Simulation summary

B2 HoMg (111) on a cubic Cs₂GeF₆ (111) substrate | r2SCAN+rVV10 with HSE06 band edges (remark: this method failed a lab check: a barrier's change between two metals on one substrate; 4f levels left out) | Schottky barrier Φn 0.17 eV | Schottky barrier Φp 8.63 eV
LuYO₂(O₂) (#8) | DFT-HSE06 | computed direct gap Eg^dir 5.94 eV | computed band gap with SOC 5.80 eV